First-principles data

delafossite cuprous aluminate (R-3m), +2% uniaxial strain along [0001], other dimensions held
functional: DFT-HSE06
theoretical smallest direct gap: 4.032 eV
energy relative to the unstrained cell: 6.246 meV/atom
uniaxial stress, positive in tension: 11.06 GPa

BiSbO3 (Pnnm), electrons
functional: HSE06 with spin–orbit coupling
highest power factor over relaxation time (300 K): 8.7 ×10¹⁰ W/(m K² s)
highest power factor over relaxation time (600 K): 19 ×10¹⁰ W/(m K² s)
highest power factor over relaxation time (900 K): 27 ×10¹⁰ W/(m K² s)